NbVN2 (Fdd2)
functional: PET-OMat-S (machine-learned potential)
GH: 219.6 GPa
aggregate Young's modulus Y (VRH): 536.8 GPa
maximum phonon frequency at Γ (simulation cell): 707.8 cm^-1
E − E(Imm2 ordering): 7.302 meV atom⁻¹
VRH Poisson's ratio: 0.222
longitudinal acoustic velocity (polycrystalline average): 9.255 km s⁻¹

rhombohedral Cr2O3 (chromium(III) oxide) (R-3c)
functional: PBEsol+U
ωLO,max: 710 cm^-1

CaZnAl (F-43m)
functional: DFT-HSE06
wavenumber of the lowest-lying optical phonon at the Brillouin zone centre (negative if imaginary): 154.8 cm^-1

hexagonal Fe3VNb2 (P6_3/mmc)
functional: DFT-r2SCAN
average Bader charge of Nb: 0.69 e
average Bader charge of V: 0.45 e
average Bader charge of Fe: -0.61 e

cubic InCuNiY (F-43m)
functional: DFT-r2SCAN
bulk modulus: 102 GPa

rhombohedral MgSiF6 (magnesium fluorosilicate) (R-3)
functional: r2SCAN+rVV10
calculated density: 3.21 g/cm3
energy relative to competing phases: -73 meV atom⁻¹
cohesive energy of the solid: 5.14 eV/atom

tetragonal Mn(BH4)2 (manganese borohydride) (P-4n2)
functional: r2SCAN and HSE06
remark: signs depend on the cell's orientation
piezoelectric coefficient e15: 0.02 C m⁻²
piezoelectric coefficient e31: 0.01 C m⁻²

rhombohedral AuPd2Rh (R-3m)
functional: DFT-r2SCAN
absolute local spin moment on Rh including SOC: 1.26 μ_B
absolute local spin moment on Pd including SOC: 0.37 μ_B
total spin moment M_spin with spin–orbit coupling (SOC): 1.95 μB per formula unit